Simulation summary

Within r²SCAN, the (012) RuHf₈Te₆ surface (space group Pmmn) is found to have a work function φ of 3.68 eV.